Calculated properties

crystal  symmetry  method  result
Nb3IrB4  Pmmm  r²SCAN  volume of the conventional unit cell 87.68 Å³; number of formula units Z 1; volume per atom 10.96 Å³
4H-Ag  -  PBE  cell volume (4 atoms) 71.31 Å³
Ni-Bi compound Ni2Bi  Fd-3m, no. 227  r²SCAN  unit-cell volume (Z = 8) 370.7 Å³
Zr-Ir-Pb compound ZrIrPb  P-62m, no. 189  PBEsol  unit cell volume (9 atoms) 176.9 Å³
LuTlS2  R-3m  PBEsol  conventional cell volume (hexagonal axes, 12 atoms) 288.4 Å³
nickel germanide Ni2Ge  P-62m, no. 189  r²SCAN  cell volume V (9 atoms) 105.2 Å³
O6 Si2 Ti1  C2, no. 5  r2SCAN+D3(BJ)  cell volume V 248.7 Å³; number of formula units Z 2
Rb3AuO2  P42/mnm  r2SCAN+rVV10  unit cell volume (12 atoms) 294.7 Å³